With r2SCAN+U, we obtain for NiCoFeF6 [P42nm] an rms atomic displacement of nickel per Cartesian direction at 0 K of 0.040 Å, an rms atomic displacement of cobalt per Cartesian direction at 0 K of 0.041 Å, an rms atomic displacement of iron per Cartesian direction at 0 K of 0.042 Å and an rms atomic displacement of fluorine per Cartesian direction at 0 K of 0.062 Å.
With r2SCAN+U, we obtain for Cs2KVF6 [R-3m] an rms atomic displacement of cesium per Cartesian direction at 0 K of 0.047 Å, an rms atomic displacement of potassium per Cartesian direction at 0 K of 0.055 Å, an rms atomic displacement of vanadium per Cartesian direction at 0 K of 0.042 Å and an rms atomic displacement of fluorine per Cartesian direction at 0 K of 0.074 Å.
With r2SCAN meta-GGA, we obtain for CaPdIrO6 [P-31c] an rms atomic displacement of calcium per Cartesian direction at 0 K of 0.049 Å, an rms atomic displacement of palladium per Cartesian direction at 0 K of 0.031 Å, an rms atomic displacement of iridium per Cartesian direction at 0 K of 0.028 Å and an rms atomic displacement of oxygen per Cartesian direction at 0 K of 0.055 Å.
With r2SCAN+rVV10, we obtain for ThOTe [P4/nmm] an rms atomic displacement of thorium per Cartesian direction at 0 K of 0.028 Å, an rms atomic displacement of oxygen per Cartesian direction at 0 K of 0.057 Å and an rms atomic displacement of tellurium per Cartesian direction at 0 K of 0.035 Å.
Calculations on Ba4Hf3TiO12 [Amm2] with r2SCAN meta-GGA yield an rms atomic displacement of barium per Cartesian direction at 0 K of 0.036 Å, an rms atomic displacement of hafnium per Cartesian direction at 0 K of 0.026 Å, an rms atomic displacement of titanium per Cartesian direction at 0 K of 0.039 Å and an rms atomic displacement of oxygen per Cartesian direction at 0 K of 0.060 Å.
With r2SCAN meta-GGA, we obtain for AlSbO4 [Cmmm] an rms atomic displacement of aluminum per Cartesian direction at 0 K of 0.042 Å, an rms atomic displacement of antimony per Cartesian direction at 0 K of 0.027 Å and an rms atomic displacement of oxygen per Cartesian direction at 0 K of 0.050 Å.
With r2SCAN meta-GGA, we obtain for scheelite-type KRuO4 an rms atomic displacement of potassium per Cartesian direction at 0 K of 0.063 Å, an rms atomic displacement of ruthenium per Cartesian direction at 0 K of 0.044 Å and an rms atomic displacement of oxygen per Cartesian direction at 0 K of 0.075 Å.
With r2SCAN meta-GGA, we obtain for Gd6IrO12 [R-3] an rms atomic displacement of gadolinium per Cartesian direction at 0 K of 0.031 Å, an rms atomic displacement of iridium per Cartesian direction at 0 K of 0.026 Å and an rms atomic displacement of oxygen per Cartesian direction at 0 K of 0.056 Å.